Calculated properties

Zr2S (Cmcm) was studied in GGA-PBEsol, where its unit cell volume (Z = 4) equals 236.7 Å³.
Within HSE, N<sub>2</sub>ScTa (#194) is found to have a volume of the conventional unit cell (Z = 2) of 84.96 Å³.
Within r2SCAN+D4, Cl<sub>2</sub>Te (#34) is found to have a unit cell volume of 179.0 Å³ and a number of atoms in the cell of 6.
Within GGA-PBEsol, Br<sub>2</sub>Cl<sub>4</sub>Cs<sub>2</sub>Ir (#139) is found to have a unit cell volume of 542.0 Å³, a number of formula units Z of 2 and a volume per atom of 30.11 Å³.
Mg2CdSeS2 (Cmc21) was studied in r²SCAN, where its unit-cell volume (24 atoms) equals 591.1 Å³ and its volume per atom equals 24.63 Å³.
Within r²SCAN, Co<sub>2</sub>In<sub>7</sub>Zr<sub>3</sub> (#65) is found to have a unit cell volume of 501.4 Å³, a number of formula units Z of 2 and a volume per atom of 20.89 Å³.
Within GGA-PBEsol, TaSi2C3 (Cmc21) is found to have a cell volume of 269.5 Å³ and a number of formula units Z of 4.
Within r²SCAN, Cu<sub>4</sub>Ge<sub>4</sub>Y<sub>3</sub> (#71) is found to have a cell volume V of 384.8 Å³ and a number of formula units Z of 2.
In<sub>2</sub>SSiTe<sub>2</sub> (#42) was studied in PET-OMAD-S (machine-learned potential) (remark: doubtful), where its unit cell volume equals 638.4 Å³ and its number of atoms in the cell equals 24.
Within r2SCAN+rVV10, BiInSn<sub>2</sub> (#122) is found to have a unit cell volume (16 atoms) of 589.6 Å³.
Within r²SCAN, Ge<sub>2</sub>Ti (#63) is found to have a unit cell volume of 192.7 Å³, a number of formula units Z of 4 and a volume per atom of 16.06 Å³.
Within SevenNet-l3i5 (machine-learned potential), Ir<sub>2</sub>Si<sub>3</sub>Zr (#139) is found to have a volume of the unit cell (24 atoms) of 395.1 Å³ and a volume per atom of 16.46 Å³.
GePb<sub>11</sub> (#157) was studied in GGA-PBEsol, where its unit-cell volume equals 471.8 Å³, its number of atoms in the cell equals 12 and its volume per atom equals 39.32 Å³.
Within GGA-PBEsol, AgCuGa<sub>2</sub>Se<sub>4</sub> (#82) is found to have a unit cell volume of 365.7 Å³ and a number of atoms in the cell of 16.
Within MACE-MPA-0 (machine-learned potential), Cu2Ir (Cmcm) is found to have a volume of the conventional unit cell (Z = 4) of 155.0 Å³.
Within r2SCAN+rVV10, 1T-GeS<sub>2</sub> (#164) is found to have a volume of the unit cell of 59.46 Å³ and a number of formula units Z of 1.
Fe<sub>2</sub>Mo<sub>3</sub>O<sub>12</sub> (#60) was studied in r2SCAN+U, where its cell volume equals 1127 Å³, its number of atoms in the cell equals 68 and its volume per atom equals 16.57 Å³.
Within DFT-LDA, Ge<sub>3</sub>Mo<sub>2</sub> (#139) is found to have a unit cell volume (10 atoms) of 146.3 Å³ and a volume per atom of 14.63 Å³.
Within r²SCAN, Ba<sub>2</sub>La<sub>2</sub>MgO<sub>12</sub>Ti<sub>3</sub> (#166) is found to have a unit cell volume (hexagonal axes, Z = 3) of 746.4 Å³.
Br<sub>5</sub>ClRb<sub>2</sub>Ru (#107) was studied in PET-OMat-S (machine-learned potential), where its unit-cell volume (Z = 2) equals 602.1 Å³.
GeLaTa (#129) was studied in r²SCAN, where its unit cell volume (Z = 2) equals 140.9 Å³ and its volume per atom equals 23.48 Å³.
Within r²SCAN, Ti3Mo3C4 (P3m1) is found to have a unit cell volume of 123.0 Å³ and a number of formula units Z of 1.
Within GGA-PBEsol, ordered Ba<sub>0.5</sub>Sr<sub>0.5</sub>Co<sub>2</sub>P<sub>4</sub> (#123) is found to have a cell volume V (14 atoms) of 232.9 Å³.
Rb4Au4Se3S (Imm2) was studied in r²SCAN, where its volume of the conventional unit cell equals 774.2 Å³ and its number of atoms in the cell equals 24.
CoPtSi2 (Pmc21) was studied in r²SCAN, where its cell volume equals 105.6 Å³ and its number of formula units Z equals 2.
CaH<sub>2</sub> (#225) was studied in GGA-PBEsol, where its unit-cell volume (Z = 4) equals 154.3 Å³.
GeSi<sub>6</sub>Sn (#6) was studied in MACE-MPA-0 (machine-learned potential), where its unit cell volume equals 179.6 Å³ and its number of formula units Z equals 1.
K2AuCuTe2 (C2/m) was studied in DFT-LDA, where its unit cell volume equals 374.9 Å³ and its number of formula units Z equals 2.
Within MACE-MPA-0 (machine-learned potential), Bi<sub>2</sub>Ti<sub>4</sub>V (#140) is found to have a volume of the unit cell (28 atoms) of 559.2 Å³.
Within r²SCAN, As<sub>3</sub>Ba<sub>4</sub>La<sub>4</sub>Sb (#38) is found to have a volume of the conventional unit cell of 838.1 Å³, a number of formula units Z of 2 and a volume per atom of 34.92 Å³.
Rb2CuAuCl2Br4 (I4/mmm) was studied in r²SCAN, where its unit-cell volume (20 atoms) equals 600.9 Å³ and its volume per atom equals 30.05 Å³.
Within GGA-PBE, La<sub>3</sub>N<sub>3</sub>O<sub>4</sub>Si<sub>2</sub> (#119) is found to have a volume of the conventional unit cell of 288.8 Å³ and a number of atoms in the cell of 24.